DFT results

HfZrO4 (Pc), Al on Zr's site next to Mg on Hf's site, an ordered alloy by PBE0 (remark: the host may rearrange around Al_Zr–Mg_Hf(-1); Al_Zr–Mg_Hf can rearrange into a lower defect) -> (3-/-) defect level above the top of the valence band 1.92 eV
TbTaO4 (C2/c), Cl on O's site, site 8f at 0.16 0.29 0.66 by r²SCAN with HSE06 band edges (remark: further charges may be stable; 4f levels left out) -> (0/+) defect level above the top of the valence band 4.25 eV, (0/+) defect level below the bottom of the conduction band 1.46 eV
InAl3As4 (P-43m), Al vacancy by HSE06 -> (3-/2-) defect level above the top of the valence band 1.30 eV, (3-/2-) defect level below the bottom of the conduction band 0.88 eV
β-AgVO3 (Cm, monoclinic), F_O, site 2a at 0.29 0 0.62 by HSE06 (remark: further charges may be stable) -> (0/+) defect level above the top of the valence band 1.13 eV, (0/+) defect level below the bottom of the conduction band 1.72 eV
zinc-blende GaAs (F-43m), Be on Ga's site next to Si on As's site by r²SCAN -> (2-/-) defect level above the top of the valence band 0.32 eV
CdInPS (R3m, rhombohedral), Sn_In by r²SCAN+rVV10 with HSE06 band edges -> (0/+) defect level above the top of the valence band 1.56 eV, (0/+) defect level below the bottom of the conduction band 0.01 eV
La3CuSnSe7 (P63, hexagonal), Al_Sn by r²SCAN+rVV10 with HSE06 band edges (remark: further charges may be stable) -> (-/0) defect level above the top of the valence band 0.23 eV, (-/0) defect level below the bottom of the conduction band 1.95 eV
SrMg2As2 (P-3m1), interstitial H by r²SCAN+rVV10 with HSE06 band edges -> (-/+) defect level above the top of the valence band 0.83 eV, (-/+) defect level below the bottom of the conduction band 1.12 eV
Pb2Ti3O8 (C2/m, monoclinic), O_i by r²SCAN+rVV10 with HSE06 band edges (remark: further charges may be stable) -> (2-/0) defect level above the top of the valence band 0.82 eV, (2-/0) defect level below the bottom of the conduction band 2.00 eV
PbTiO3 (C2/c, monoclinic), O_i by r²SCAN with HSE06 band edges (remark: further charges may be stable) -> (2-/0) defect level above the top of the valence band 1.79 eV, (2-/0) defect level below the bottom of the conduction band 2.07 eV
Ti3O3N2 (Cmcm, orthorhombic), N_i by HSE06 (remark: further charges may be stable) -> (-/3+) defect level above the top of the valence band 1.64 eV, (-/3+) defect level below the bottom of the conduction band 1.10 eV
WMoSe4 (P-6m2, hexagonal), V_Mo by r²SCAN+rVV10 with HSE06 band edges -> (-/0) defect level above the top of the valence band 0.38 eV, (-/0) defect level below the bottom of the conduction band 1.04 eV, (2-/-) defect level above the top of the valence band 0.96 eV, (2-/-) defect level below the bottom of the conduction band 0.47 eV, (3-/2-) defect level above the top of the valence band 1.42 eV, (3-/2-) defect level below the bottom of the conduction band 0.00 eV
amorphous Al50N50, Cl_N, mean over sites by HSE06 (remark: this method failed its lab check in oxides; a learned potential made the glass; the carrier often lies away from the defect) -> (+/2+) defect level above the top of the valence band 2.39 eV, (+/2+) defect level below the bottom of the conduction band 1.12 eV, (0/+) defect level above the top of the valence band 2.22 eV, (0/+) defect level below the bottom of the conduction band 1.30 eV
Pa3Rh3Sb4 (I-43d), Rh vacancy by HSE06 (remark: further charges may be stable) -> (0/+) defect level above the top of the valence band 0.36 eV, (0/+) defect level below the bottom of the conduction band 0.55 eV, (-/0) defect level above the top of the valence band 0.40 eV, (-/0) defect level below the bottom of the conduction band 0.51 eV
RbPaS3 (Pm-3m, cubic), P_S by HSE06 (remark: further charges may be stable) -> (2+/3+) defect level above the top of the valence band 0.01 eV, (2+/3+) defect level below the bottom of the conduction band 2.11 eV, (+/2+) defect level above the top of the valence band 0.68 eV, (+/2+) defect level below the bottom of the conduction band 1.45 eV, (-/+) defect level above the top of the valence band 0.88 eV, (-/+) defect level below the bottom of the conduction band 1.25 eV
Mg4TeSe3 (R3m, rhombohedral), V_Te by r²SCAN+rVV10 with HSE06 band edges -> (+/2+) defect level above the top of the valence band 0.79 eV, (+/2+) defect level below the bottom of the conduction band 1.66 eV, (0/+) defect level above the top of the valence band 0.86 eV, (0/+) defect level below the bottom of the conduction band 1.59 eV